Computed values

intermetallic VPd5Au2 in #139 was studied in r2SCAN, where its shear modulus equals 57.1 GPa, its modulus of elasticity equals 155 GPa, its negative ratio of transverse to axial strain equals 0.35, its density ρ equals 13.2 g cm⁻³, its modulus of hydrostatic compression equals 176 GPa and its universal anisotropy equals 0.71.